First-principles data

crystal & space group & method & remark & result \\
\hline
In2AlN3 & P63mc & PET-MAD-S 1.6+D3(BJ) (machine-learned potential) & - & unit cell volume (Z = 2) 163.8 Å³ \\
HfLiRbF₆ & F-43m & DFT-PBE & - & unit cell volume 590.0 Å³; number of atoms in the cell 36 \\
K₂GeSe₃ & P-1 & DFT-r2SCAN & - & unit cell volume (Z = 2) 382.7 Å³ \\
MgSc2SiO6 & P21/c & DFT-r2SCAN & - & unit cell volume 188.4 Å³; number of formula units Z 2 \\
2H-niobium disulfide & - & GFN1-xTB (tight binding) & doubtful: it relaxed to a cell whose proportions differ from the given one's by over 8% & unit cell volume 97.64 Å³; number of formula units Z 2 \\
InBaNaAs₂ & I-4m2 & HSEsol & - & unit cell volume (10 atoms) 261.7 Å³ \\
B31 rhodium germanide & - & r2SCAN+D4 & - & unit cell volume 119.4 Å³; number of formula units Z 4 \\
Sr₂BN₂Br & R-3m & r2SCAN+rVV10 & - & unit cell volume (hexagonal axes) 385.2 Å³; number of formula units Z 3 \\
rock salt indium monotelluride & - & r2SCAN+D3 & - & unit cell volume (8 atoms) 236.9 Å³ \\
SnCuNa & P6₃/mmc & SevenNet-0 (machine-learned potential) & doubtful: it relaxed to a cell whose proportions differ from the given one's by over 8% & unit cell volume 118.4 Å³; number of atoms in the cell 6; volume per atom 19.74 Å³ \\
Ti₄NO & P2/m & DFT-HSE06 & - & unit cell volume (6 atoms) 72.02 Å³; volume per atom 12.00 Å³ \\
Cu₂YLaO₄ & P-3m1 & GAM & - & unit cell volume 139.7 Å³; number of formula units Z 1 \\
ScAsS & P4/nmm & DFT-HSE06 & - & unit cell volume 107.9 Å³; number of formula units Z 2 \\
ReV₂WS₈ & P-6m2 & PBE+D3(BJ) & - & unit cell volume (12 atoms) 199.7 Å³ \\
SrPb2Cl6 & P-62m & r2SCAN+rVV10 & - & unit cell volume 224.9 Å³; number of atoms in the cell 9 \\
GaLiK₂P₂ & Ibam & DFT-r2SCAN & - & unit cell volume (Z = 4) 555.0 Å³ \\
Li3CuZr2S6 & C2/m & DFT-r2SCAN & - & unit cell volume (Z = 2) 424.6 Å³; volume per atom 17.69 Å³ \\
Sn₁₁RhInMg₅O₃₀ & Cm & DFT-HSE06 & - & unit cell volume (Z = 2) 1246 Å³ \\
TiAg₂S₃ & Cc & DFT-PBEsol & - & unit cell volume 518.8 Å³; number of atoms in the cell 24 \\
AgLiSe & F-43m & MACE-MPA-0 (machine-learned potential) & - & unit cell volume 247.0 Å³; number of atoms in the cell 12; volume per atom 20.58 Å³ \\
HfAg₄Se₄ & I-42m & r2SCAN+rVV10 & - & unit cell volume 457.7 Å³; number of atoms in the cell 18 \\
MnPt & P4/mmm & MS2 & - & unit cell volume 28.38 Å³; number of formula units Z 1 \\
β-bismuth monoiodide & C2/m & PET-OMat-S+D3(BJ) (machine-learned potential) & - & unit cell volume (16 atoms) 629.5 Å³ \\
InSiSe₃ & R-3 & rev-vdW-DF2 & - & unit cell volume (hexagonal axes, Z = 6) 753.3 Å³; volume per atom 25.11 Å³ \\
silver tetraiodozincate (Ag₂ZnI₄) & Fddd & r2SCAN+D4 & - & unit cell volume (56 atoms) 1974 Å³; volume per atom 35.25 Å³ \\
GaMn₂Ti & Fm-3m & DFT-r2SCAN & doubtful & unit cell volume (Z = 4) 227.9 Å³ \\
Ba2AuGe & Amm2 & DFT-PBE & - & unit cell volume 273.6 Å³; number of atoms in the cell 8 \\
In₂AgSbTe₂ & I-4m2 & PET-OMAD-S (machine-learned potential) & - & unit cell volume (Z = 2) 404.2 Å³ \\
HPbSeBr & C2/m & rVV10 & - & unit cell volume (Z = 4) 418.2 Å³ \\
UCoGa5 & P4/mmm & DFT-r2SCAN & - & unit cell volume (Z = 1) 120.0 Å³ \\
Si₅Sn & R32 & DFT-PBEsol & - & unit cell volume (hexagonal axes) 311.3 Å³; number of formula units Z 3; volume per atom 17.30 Å³ \\
Sr2CdAs2 & Cmc21 & DFT-r2SCAN & - & unit cell volume 580.0 Å³; number of atoms in the cell 20; volume per atom 29.00 Å³ \\